{"compound": "sulvanite Cu3NbS4", "space_group": "P-43m", "method": "r2SCAN", "maximum Pockels coefficient r_max [pm/V]": 0.84, "largest EO figure of merit n³r [pm/V]": 12.8, "maximum electro-optic figure of merit n³r/ε (ε along the field) [pm/V]": 1.99, "refr. index": 2.475}
{"compound": "Ru3Sb2Zr2", "space_group": "R3m", "method": "r2SCAN", "maximum Pockels coefficient r_max [pm/V]": 1.62, "largest EO figure of merit n³r [pm/V]": 180, "maximum electro-optic figure of merit n³r/ε (ε along the field) [pm/V]": 4.29}
{"compound": "CdZnSe2", "space_group": "P-4m2", "method": "r²SCAN and r²SCAN+rVV10", "maximum Pockels coefficient r_max [pm/V]": 3.61, "largest EO figure of merit n³r [pm/V]": 59.8, "maximum electro-optic figure of merit n³r/ε (ε along the field) [pm/V]": 6.12}
{"compound": "Bi14O36Se5", "space_group": "C2", "method": "r2SCAN", "maximum Pockels coefficient r_max [pm/V]": 1.81, "largest EO figure of merit n³r [pm/V]": 18.7, "maximum electro-optic figure of merit n³r/ε (ε along the field) [pm/V]": 0.65}
{"compound": "BeCdSn2P4", "space_group": "I-4", "method": "r2SCAN", "maximum Pockels coefficient r_max [pm/V]": 2.23, "largest EO figure of merit n³r [pm/V]": 74.4, "maximum electro-optic figure of merit n³r/ε (ε along the field) [pm/V]": 5.86}
{"compound": "Cd4Te5Zn", "space_group": "R3m", "method": "r²SCAN and r²SCAN+rVV10", "maximum Pockels coefficient r_max [pm/V]": 6.45, "largest EO figure of merit n³r [pm/V]": 136, "maximum electro-optic figure of merit n³r/ε (ε along the field) [pm/V]": 13.0}
{"compound": "Ca2BiSbO6", "space_group": "R3", "method": "r2SCAN", "maximum Pockels coefficient r_max [pm/V]": 6.53, "largest EO figure of merit n³r [pm/V]": 61.0, "maximum electro-optic figure of merit n³r/ε (ε along the field) [pm/V]": 2.93}
{"compound": "Ag2HfF6", "space_group": "P-62m", "method": "r2SCAN", "maximum Pockels coefficient r_max [pm/V]": 1.68, "largest EO figure of merit n³r [pm/V]": 8.66, "maximum electro-optic figure of merit n³r/ε (ε along the field) [pm/V]": 1.17}
{"compound": "wurtzite boron phosphide", "space_group": "P6_3mc", "method": "r2SCAN", "maximum Pockels coefficient r_max [pm/V]": 0.20, "largest EO figure of merit n³r [pm/V]": 5.16, "maximum electro-optic figure of merit n³r/ε (ε along the field) [pm/V]": 0.59}
{"compound": "Ag2AlGaO4", "space_group": "I-4", "method": "r2SCAN", "maximum Pockels coefficient r_max [pm/V]": 9.61, "largest EO figure of merit n³r [pm/V]": 84.7, "maximum electro-optic figure of merit n³r/ε (ε along the field) [pm/V]": 6.87}
{"compound": "C6H15BrN3NaO3", "space_group": "P31c", "method": "r²SCAN and r²SCAN+rVV10", "maximum Pockels coefficient r_max [pm/V]": 0.38, "largest EO figure of merit n³r [pm/V]": 1.67, "maximum electro-optic figure of merit n³r/ε (ε along the field) [pm/V]": 0.41}
{"compound": "AsIn3Se2Te", "space_group": "Cm", "method": "r²SCAN and r²SCAN+rVV10", "maximum Pockels coefficient r_max [pm/V]": 8.80, "largest EO figure of merit n³r [pm/V]": 218, "maximum electro-optic figure of merit n³r/ε (ε along the field) [pm/V]": 15.2}
{"compound": "Al2GeLa6S14", "space_group": "P3", "method": "r2SCAN", "maximum Pockels coefficient r_max [pm/V]": 0.86, "largest EO figure of merit n³r [pm/V]": 13.1, "maximum electro-optic figure of merit n³r/ε (ε along the field) [pm/V]": 0.70}